DFT results

Q: What does r2SCAN+rVV10 with HSE06 band edges give for a CH/PtS2 heterobilayer?
A: The barrier height for electrons going from the bottom layer to the top layer is 3.18 eV.

Q: What does r2SCAN+rVV10 with HSE06 band edges give for a MgI2/antimonene heterobilayer?
A: The barrier height for electrons going from the bottom layer to the top layer is 0.883 eV.

Q: What does r2SCAN+rVV10 with HSE06 band edges give for a HfSeS/ZrSeS heterobilayer?
A: The barrier height for electrons going from the bottom layer to the top layer is 0.138 eV.

Q: What does r2SCAN+rVV10 with HSE06 band edges give for a ZrS2/WTeS heterobilayer?
A: The barrier height for electrons going from the bottom layer to the top layer is -0.604 eV.